DFT results

Calculations on rhombohedral Al10Gd12Mg3O48Si6 (R-3) with r²SCAN yield a density of 5.89 g/cc, a signed distance to the hull of all other phases (positive above) of 26 meV/atom and a cohesion energy of 6.64 eV per atom.
With r2SCAN+rVV10, we obtain for the interface between Ru(0001) and α-cristobalite-type SiO2(001) an interlayer distance at the interface of 1.85 Å.
With HSE, we obtain for monoclinic La4O18W3Zn3 (C2) a calculated E_gap with SO coupling of 4.25 eV, a density of 7.17 g/cc and a signed distance to the hull of all other phases (positive above) of 54 meV/atom.
With r²SCAN, we obtain for cubic HfIrPtZn (F-43m) a ⟨q_Bader⟩(Hf) of 1.89 e, a ⟨q_Bader⟩(Ir) of -1.25 e, a ⟨q_Bader⟩(Pt) of -1.15 e and a ⟨q_Bader⟩(Zn) of 0.51 e.
Calculations on VOF (P2/m) with r2SCAN+U yield a V 3d electron count per atom (filled states) of 3.1, a VBM-referenced center of mass of the occupied V 3d partial DOS of -2.99 eV, an O 2p electron count per atom (filled states) of 5.0, a VBM-referenced center of mass of the occupied O 2p partial DOS of -4.62 eV, a F 2p electron count per atom (filled states) of 5.6 and a VBM-referenced center of mass of the occupied F 2p partial DOS of -7.26 eV.
With r2SCAN+rVV10, we obtain for PtSnS4 (C2/m) (at 300 K) a phonon thermal conductivity along the a axis of 3.7 W m-1 K-1, a κL along b of 45 W m-1 K-1 and a lattice thermal conductivity along the c axis of 36 W m-1 K-1.
With r2SCAN+rVV10, we obtain for amorphous Sn78In17Si5 oxide (remark: a learned potential made the glass) an average Born effective charge of In of 3.37 e, an average Born effective charge of O of -2.06 e, an average Born effective charge of Si of 3.43 e and an average Born effective charge of Sn of 4.10 e.
With r2SCAN and r2SCAN+rVV10, we obtain for rhombohedral Bi3InS6 (R3m) a static dielectric constant of 44.3.